DFT results

Compound & Method & Result \\
\hline
orthorhombic Co$_2$Si(001)/hexagonal WSe$_2$(0001) interface & r²SCAN+rVV10 & d$_{min}$ (film–substrate) 2.34 Å; interfacial dipole shift 0.35 eV \\
P63/mmc Cr2AlC(0001) on P-62m CaAgP(10-10) & r²SCAN+rVV10 & d$_{min}$ (film–substrate) 2.29 Å; interfacial dipole shift 1.27 eV \\
cubic TbTe(100)/cubic CaS(100) interface & r²SCAN+rVV10 & d$_{min}$ (film–substrate) 3.09 Å; interfacial dipole shift 0.58 eV \\
cubic ZrB$_{12}$(111)/cubic NdMg$_2$(111) interface & r²SCAN+rVV10 & d$_{min}$ (film–substrate) 2.35 Å \\
hexagonal Pt$_2$B(0001)/orthorhombic SrTa$_2$O$_6$(100) interface & r²SCAN+rVV10 & d$_{min}$ (film–substrate) 2.14 Å; interfacial dipole shift 1.88 eV \\
hexagonal Ti(10-10)/orthorhombic AgCu$_2$PS$_4$(010) interface & r²SCAN+rVV10 & d$_{min}$ (film–substrate) 2.30 Å; interfacial dipole shift -1.35 eV \\
cubic HoTl(111)/cubic C(111) interface & r²SCAN+rVV10 & d$_{min}$ (film–substrate) 2.30 Å \\
Fd-3m ZrW2(100) on Pnma Sb2S3(100) & r²SCAN+rVV10 & d$_{min}$ (film–substrate) 2.38 Å; interfacial dipole shift -1.07 eV \\
tetragonal TaAs(101)/tetragonal ScPO$_4$(100) interface & r²SCAN+rVV10 & d$_{min}$ (film–substrate) 2.19 Å; interfacial dipole shift 0.25 eV \\
orthorhombic FeAl$_3$Si$_2$(001)/hexagonal SrCuAs(10-10) interface & r²SCAN+rVV10 & d$_{min}$ (film–substrate) 2.29 Å; interfacial dipole shift 1.14 eV \\
cubic LiGa(110)/rhombohedral GeTe(11-20) interface & r²SCAN+rVV10 & d$_{min}$ (film–substrate) 2.66 Å; interfacial dipole shift -0.122 eV \\
TiSi$_2$(010) [Cmcm]/monoclinic Bi$_2$In$_4$S$_9$(100) interface & r²SCAN+rVV10 & d$_{min}$ (film–substrate) 2.26 Å; interfacial dipole shift -1.67 eV \\
hexagonal LaGa$_2$(10-11)/tetragonal ScPO$_4$(100) interface & r²SCAN+rVV10 & d$_{min}$ (film–substrate) 2.39 Å; interfacial dipole shift -0.63 eV \\
P4/nmm SrTiN2(001) on Cmc21 Bi2SiO5(100) & r²SCAN+rVV10 & d$_{min}$ (film–substrate) 2.27 Å; interfacial dipole shift -3.44 eV \\
SiO$_2$(100) [P4$_1$2$_1$2]/orthorhombic In$_4$Se$_3$(010) interface & r²SCAN+rVV10 & d$_{min}$ (film–substrate) 2.04 Å \\
cubic ThSe(100)/tetragonal Ba$_2$SnO$_4$(001) interface & r²SCAN+rVV10 & d$_{min}$ (film–substrate) 2.20 Å; interfacial dipole shift 2.19 eV \\
cubic Ti$_3$AlN(100)/cubic MgAl$_2$O$_4$(100) interface & r²SCAN+rVV10 & d$_{min}$ (film–substrate) 1.87 Å \\
cubic Ca(110)/orthorhombic Ca$_3$SiO(100) interface & r²SCAN+rVV10 & d$_{min}$ (film–substrate) 2.33 Å; interfacial dipole shift 1.33 eV \\
R-3c Ti2O3(0001) on F-43m ZnTe(111)A, fit 2 & r²SCAN+rVV10 & d$_{min}$ (film–substrate) 2.54 Å; interfacial dipole shift 0.0634 eV \\
cubic NdZn(110)/hexagonal SrAs(10-10) interface & r²SCAN+rVV10 & d$_{min}$ (film–substrate) 2.55 Å; interfacial dipole shift 0.62 eV \\
Fd-3m TiW(110) [bcc (110)] on F-43m ZnSe(110) & r²SCAN+rVV10 & d$_{min}$ (film–substrate) 2.55 Å; interfacial dipole shift 0.42 eV \\
tetragonal Zr$_3$Te(100)/cubic SrZrO$_3$(100) interface & r²SCAN+rVV10 & d$_{min}$ (film–substrate) 2.19 Å; interfacial dipole shift 1.42 eV \\
hexagonal Ti$_3$Al(10-10)/cubic KCl(100) interface & r²SCAN+rVV10 & d$_{min}$ (film–substrate) 2.64 Å; interfacial dipole shift 2.54 eV \\
rhombohedral Bi$_4$Se$_3$(0001)/cubic HfO$_2$(111) interface & r²SCAN+rVV10 & d$_{min}$ (film–substrate) 3.23 Å; interfacial dipole shift 0.0397 eV \\